MnNa2SiO4 [Pc], at T = 600 K by r2SCAN+U → lattice thermal conductivity (a) 2.6 W/(m K), lattice thermal conductivity (b) 2.0 W/(m K), lattice thermal conductivity (c) 2.7 W/(m K)
Si17C18 [Cm] by a fit to the RPA's screening (on r2SCAN's bands) → inverse range of the screening 1.42 Å⁻¹
Zr2InAs [R3m] by HSEsol → lowest optical phonon at the zone centre (negative if imaginary) 83.52 cm⁻¹
Au3RbSe2 [P-3m1] by r2SCAN+rVV10 → shear modulus 8.7 GPa, Young's modulus 23.0 GPa, Poisson ratio 0.32, density 8.30 g/cm³, hydrostatic bulk modulus 20.5 GPa, universal anisotropy index 2.4
alpha-W2La2O9, oxygen vacancy (V_O), crystallographic site 2i, (x, y, z) = (0.18, 0.53, 0.9) by HSE (remark: further charges may be stable) → transition level above valence band (+2/+1) 3.72 eV, transition level below conduction band (+2/+1) 0.77 eV, transition level above valence band (+1/0) 4.36 eV, transition level below conduction band (+1/0) 0.13 eV
Cs3NaPt2(CN)8·3H2O (010) surface [C2/c], outermost layer Pt2C8N6, subsurface 2 N by r2SCAN+rVV10 → outer atoms move out from slab middle (Pt) -0.07 Å
MgYCa2 [P4mm] by r²SCAN → field gradient Vzz (Y) 2.19 ×10²¹ V/m², field gradient's asymmetry (Y) 0.22, field gradient Vzz (Mg) 0.44 ×10²¹ V/m², field gradient's asymmetry (Mg) 0.39, quadrupole coupling size (Mg) 2.13 MHz, highest NQR line (Mg) 0.623 MHz
ordered CdBeS0.5Se1.5 [P3m1] by LAK → calculated band gap 1.84 eV
In2Se3 [Imm2], substitutional chromium on the indium site (Cr_In) by r2SCAN+rVV10 with HSE06 band edges → unpaired electrons (charge +1) 2, unpaired electrons (charge 0) 3, unpaired electrons (charge -1) 4
Mn2NiO8 [P-3] by r2SCAN+U+rVV10 → magnetic moment 0.18 μB per atom
Fm-3m ThSe(100) on P4/nmm BaHfN2(001) by r2SCAN+rVV10 → shortest distance across 2.51 Å, interface dipole 2.46 eV
Y2NH2 [P-3m1] by r2SCAN+D4 → width of the hyperbolic range of photon energy 0.00 eV, chroma C* 2, lightness L* 54, redness a* 2, yellowness b* 1, least plasma energy over polarisations 3.51 eV